Computed values

## orthorhombic ErGaIr (space group Pnma)
DFT (r2SCAN) results
DOS at the Fermi level (SOC included): 0.50 per eV per atom

## Li3PaBr8 (space group R-3m)
r2SCAN+rVV10 results
closest Li–Br contact distance: 2.59 Å
closest Pa–Br contact distance: 2.71 Å

## amorphous Si37Ge21Ag5Se37
r2SCAN with HSE06's shift results
remark: a learned potential made the glass; this method failed a lab check: Tauc gap, between like materials
calculated E_Tauc: 0.966 eV

## rhombohedral Cu2MgO6W (space group R3)
DFT (r2SCAN) results
average volume per atom: 10.6 A^3/atom

## triclinic C7H7NO6Sr (space group P-1), N vacancy, in equilibrium with the host's decomposition products
r2SCAN+rVV10 with HSE06 band edges results
E_form (EF at midgap): 1.36 eV

## rhombohedral AlAuBa2 (space group R3m)
r2SCAN+rVV10 results
EFG Vzz (Al): 1.62 ×10²¹ V/m²
electric field gradient asymmetry η at the aluminum nucleus: 0.00
Al quadrupolar coupling constant CQ (absolute value): 5.75 MHz
highest NQR transition frequency for Al: 1.73 MHz

## KSnSe3 (space group P-1)
r2SCAN+rVV10 results
Se–Se nearest-neighbor distance: 2.40 Å
closest Sn–Se contact distance: 2.53 Å
closest K–Se contact distance: 3.32 Å

## IrVI6 (space group P-31m)
r2SCAN+U+rVV10 results
ΔEf: -0.36 eV/atom

## tetragonal MnSnTe4Tl2 (space group I-42m)
DFT (PBEsol) results
maximum local spin moment: 3.973 Bohr magnetons

## hexagonal Se5Sr3Zr (space group P-6m2)
DFT (r2SCAN) results
ΔEf: -1.88 eV/atom

## monoclinic GaLaZn (space group C2/m)
r2SCAN+D4+SOC results
ΔEf: -0.61 eV/atom

## cubic Fr2AgCmCl6 (space group Fm-3m)
r2SCAN+rVV10 results
Ag 4d electron count per atom (filled states): 9.9
occupied Ag 4d band center relative to the valence band maximum: -1.72 eV
occupation number n_6d per Cm atom: 1.8
occupation number n_5f per Cm atom: 7.1
mean energy of filled Cm 5f states referenced to the top of the valence band: -2.00 eV
Cl 3p electron count per atom (filled states): 5.5

## Tl3VSe4 (space group I-43m)
r2SCAN+rVV10 results
lattice vibrational free energy at 50 K: 18 meV per atom
lattice vibrational free energy at 100 K: 7 meV per atom
lattice vibrational free energy at 200 K: -28 meV per atom
lattice vibrational free energy at 298 K: -75 meV per atom
lattice vibrational free energy at 600 K: -262 meV per atom
lattice vibrational free energy at 1000 K: -570 meV per atom

## rhombohedral BaBr6Na2Sn (space group R3)
vdW-DF results
directional harmonic mean hole mass ⟨1/mh*⟩⁻¹: 2.761 m₀

## rhombohedral BaGaNiSr (space group R3m), under 2 GPa
HSE03 results
average volume per atom: 31.6 A^3/atom

## cubic K2PtCl6 (111) covered by cubic Rh2P (111)
r2SCAN+rVV10 results
remark: this method failed a lab check: work of separation
ideal work of separation (W_sep): 0.89 J/m²

## monoclinic MgMn2S4 (space group P2/m)
DFT (r2SCAN) results
net magnetization: 0.00 μB per atom

## rhombohedral N6NpTh3 (space group R-3)
DFT (r2SCAN) results
E above hull: 0.0 meV per atom
cohesion energy: 6.84 eV/atom
density: 9.90 g cm⁻³
ΔHf (incl. SOC): -1.780 eV/atom

## monoclinic BEu2IN2 (space group P2_1/m)
DFT (r2SCAN) results
second-order elastic constant C11: 57.9 GPa
second-order elastic constant C12: 34.0 GPa
second-order elastic constant C13: 25.9 GPa
second-order elastic constant C22: 77.5 GPa
second-order elastic constant C23: 18.6 GPa
second-order elastic constant C33: 58.4 GPa

## hexagonal GdPdSb (space group P6_3mc), (10-12) facet, Sb-terminated, with Gd2Pd beneath
DFT (r2SCAN) results
work function φ: 3.84 eV

## rhombohedral B6Co12Sr (space group R-3m)
DFT (r2SCAN) results
closest Co–B contact distance: 2.03 Å
closest Sr–B contact distance: 3.06 Å

## orthorhombic HgMg4Se4Te (space group Imm2)
LAK results
remark: doubtful
directional harmonic mean hole mass ⟨1/mh*⟩⁻¹: 0.565 m₀

## tetragonal Al2AsSb (space group P-4m2), As vacancy, at the chemical potential limit most favorable to the defect
r2SCAN+rVV10 with HSE06 band edges results
remark: further charges may be stable
formation energy in the +2 charge state with the Fermi level at the valence band maximum: 2.97 eV
formation energy in the +1 charge state with the Fermi level at the valence band maximum: 2.34 eV
formation energy in the 0 charge state with the Fermi level at the valence band maximum: 3.04 eV
formation energy in the -1 charge state with the Fermi level at the valence band maximum: 3.56 eV
formation energy in the -2 charge state with the Fermi level at the valence band maximum: 5.11 eV

## tetragonal AgCa2FeN (space group P4/mmm)
DFT (r2SCAN) results
EFG Vzz (Ag): -1.90 ×10²¹ V/m²
electric field gradient asymmetry η at the silver nucleus: 0.00
EFG Vzz (N): -1.52 ×10²¹ V/m²
electric field gradient asymmetry η at the nitrogen nucleus: 0.00
N quadrupolar coupling constant CQ (absolute value): 0.750 MHz
highest NQR transition frequency for N: 0.562 MHz